DFT results

We ran r²SCAN + SOC on C24H31BN9Tl (R3m) and found that its bandgap (r2SCAN, SOC included) is 4.42 eV.
When Ba1 Cu1 La1 O3 (Cmcm) is calculated with r²SCAN + SOC, the bandgap (r2SCAN, SOC included) is 2.60 eV.
When P1 Rb1 Se3 (P3_121) is calculated with r²SCAN + SOC, the bandgap (r2SCAN, SOC included) is 1.36 eV.
When Bi2 In1 K3 S6 (C2/m) is calculated with r²SCAN + SOC, the bandgap (r2SCAN, SOC included) is 1.61 eV.
We ran r²SCAN + SOC on C15H13FO3S (P-1) and found that its bandgap (r2SCAN, SOC included) is 3.45 eV.
When C11H15NO2 (P2_1) is calculated with r²SCAN + SOC, the bandgap (r2SCAN, SOC included) is 4.31 eV.
When Bi1 Li1 O6 Ti2 (R3) is calculated with r²SCAN + SOC, the bandgap (r2SCAN, SOC included) is 2.92 eV.
When C18H4N2O4 (P2_1/c) is calculated with r²SCAN + SOC, the bandgap (r2SCAN, SOC included) is 1.42 eV.